[r2SCAN] delafossite silver gallium oxide (#166): VBM shift per unit temperature at 300 K excluding lattice expansion = 0.02 meV/K, fixed-lattice zero-point renormalisation of the valence band edge = 91 meV, electron–phonon renormalisation of the valence band maximum at 300 K with fixed lattice parameters = 82 meV
[r2SCAN] zinc-blende ZnSe (F-43m): VBM shift per unit temperature at 300 K excluding lattice expansion = 0.18 meV/K, fixed-lattice zero-point renormalisation of the valence band edge = 35 meV, electron–phonon renormalisation of the valence band maximum at 300 K with fixed lattice parameters = 74 meV